Calculated properties

HSE06 predicts that LaCO (C2/m, No. 12) has a theoretical least direct gap of 4.42 eV.